crystal, space group, method, density [g/cm³], energy above competing phases [meV/atom], cohesive energy [eV/atom], states at Fermi level [per eV per atom], expt.
RuTe2, P-3m1, r2SCAN+rVV10, 8.25, 284, 4.03, 0.77, "RuTe2 (pyrite, Pa-3): density 9.066 g/cm³"